Crystal & Symmetry & Method & Result \\
\hline
hexagonal BaZrAs2 & P63/mmc & DFT (PBEsol) & cell volume (8 atoms) 205.0 Å³ \\
tetragonal La20Ag3AuS32 & I-4 & r2SCANh & cell volume (112 atoms) 2662 Å³; volume per atom 23.77 Å³ \\
MgZrIrIn & F-43m & PET-MAD-S 1.6 (machine-learned potential) & cell volume (Z = 4) 288.6 Å³ \\
orthorhombic YPd3Si2 & Imma & DFT (r2SCAN) & cell volume (Z = 4) 397.2 Å³ \\
ZnFeGe2O6 & C2/c & r2SCAN+U & cell volume (Z = 4) 453.2 Å³; volume per atom 11.33 Å³ \\
tetragonal GdPd6Ag & P4/mmm & DFT (r2SCAN) & cell volume (Z = 1) 132.0 Å³ \\
rhombohedral NaNbTe2 & R3m & r2SCAN+rVV10 & cell volume (hexagonal axes) 300.8 Å³; number of formula units Z 3 \\
hexagonal MgMn3Ru3As4 & P-6m2 & DFT (r2SCAN) & cell volume 168.7 Å³; number of atoms in the cell 11; volume per atom 15.34 Å³ \\